r2SCAN+rVV10 gives P63/mmc BN(0001) on Cmc21 Si2N2O(010) a work of separation of 0.405 J/m², a shortest distance across of 1.64 Å and an interface dipole of -0.543 eV. r2SCAN+rVV10 gives a film of zinc-blende ZnTe(110) on cubic BAs(110) a work of separation of 0.80 J/m², a shortest distance across of 2.09 Å and an interface dipole of -0.88 eV. r2SCAN+rVV10 gives a film of cubic GeTe(111) on rhombohedral Bi2Te2S(0001) a work of separation of 0.425 J/m², a shortest distance across of 3.23 Å and an interface dipole of 0.223 eV. r2SCAN+rVV10 gives a film of trigonal Pr2O2Se(01-11) on tetragonal SnO2(100) a work of separation of 0.879 J/m², a shortest distance across of 2.05 Å and an interface dipole of -0.993 eV. r2SCAN+rVV10 gives a film of tetragonal CoPt(101) on TiSi2(001) [Fddd] a work of separation of 4.47 J/m², a shortest distance across of 2.38 Å and a contact potential of 1.35 eV. r2SCAN+rVV10 gives Pnma GdGaO3(110) on P2/c ScNbO4(010), fit 2 a work of separation of 1.74 J/m², a shortest distance across of 2.06 Å and an interface dipole of -0.0847 eV. r2SCAN+rVV10 predicts that a film of cubic ScPt(110) on cubic CoAl2O4(110) (remark: this method failed a lab check: work of separation) has a work of separation of 1.97 J/m². r2SCAN+rVV10 predicts that a film of cubic GeTe(111) on InSe(0001) [P63/mmc] has a work of separation of 0.34 J/m², a shortest distance across of 3.32 Å and an interface dipole of -0.07 eV. r2SCAN+rVV10 predicts that a film of A15 Nb3Au(110) on monoclinic SrAl4O7(001) (remark: this method failed a lab check: work of separation) has a work of separation of 1.96 J/m². r2SCAN+rVV10 predicts that P-3m1 TiSe2(0001) on Fm-3m ScAs(100) has a work of separation of 0.501 J/m², a shortest distance across of 2.98 Å and a contact potential of 1.07 eV. r2SCAN+rVV10 predicts that a film of Heusler Co2MnGe(110) on cubic YZn(110) has a work of separation of 2.90 J/m², a shortest distance across of 2.42 Å and a contact potential of 0.92 eV. r2SCAN+rVV10 gives P63/mmc WS2(0001) on Imm2 SrSi6N8(010) a work of separation of 0.302 J/m², a shortest distance across of 3.13 Å and an interface dipole of 0.0131 eV. r2SCAN+rVV10 gives a film of trigonal BaMg2As2(0001) on hexagonal MoTe2(0001), coincidence cell 2 a work of separation of 0.393 J/m², a shortest distance across of 3.00 Å and an interface dipole of -0.0640 eV. r2SCAN+rVV10 gives a film of orthorhombic InVO4(001) on cubic AgBr(110) a work of separation of 0.82 J/m², a shortest distance across of 2.10 Å and an interface dipole of -0.57 eV. r2SCAN+rVV10 gives Fm-3m PbTe(111) on P-421m BaS3(101) a work of separation of 0.459 J/m², a shortest distance across of 2.92 Å and an interface dipole of 0.470 eV. r2SCAN+rVV10 predicts that a film of trigonal La2O2Se(0001) on InSe(0001) [P63/mmc] has a work of separation of 0.408 J/m², a shortest distance across of 3.39 Å and an interface dipole of 0.156 eV. r2SCAN+rVV10 predicts that the PtTe homobilayer (remark: this method failed a lab check: work of separation) has a work of separation of 0.709 J/m². r2SCAN+rVV10 gives a film of fluorite CaF2(111) on rhombohedral NaLuS2(0001) a work of separation of 0.472 J/m², a shortest distance across of 2.41 Å and an interface dipole of 1.15 eV. r2SCAN+rVV10 gives a film of tetragonal Hf3Ge2(100) on rock-salt TbAs(100) a work of separation of 1.75 J/m², a shortest distance across of 2.53 Å and a contact potential of -0.490 eV. r2SCAN+rVV10 predicts that a film of L12 HfIr3(110) on tetragonal Zr9S2(110) has a work of separation of 6.02 J/m², a shortest distance across of 2.52 Å and a contact potential of 1.18 eV. r2SCAN+rVV10 predicts that P63/mmc Ru(10-10) on I-42d ZnCN2(100) (remark: this method failed a lab check: work of separation) has a work of separation of 1.26 J/m². r2SCAN+rVV10 predicts that the CuAu(101)/Al2O3(100) (β-gallia structure) interface (remark: this method failed a lab check: a work of adhesion's change between two substrates) has a work of separation of 0.60 J/m², a work of adhesion (at most twice the metal's surface energy) of 0.60 J/m² and a contact angle of 125 degrees. r2SCAN+rVV10 predicts that Fm-3m NaBr(100) on Fd-3m Si(100) has a work of separation of 0.368 J/m², a shortest distance across of 2.49 Å and an interface dipole of -1.32 eV. r2SCAN+rVV10 predicts that a film of C40 NbGe2(10-11) on hexagonal Ru(10-11) has a work of separation of 4.48 J/m², a shortest distance across of 2.43 Å and a contact potential of -0.486 eV.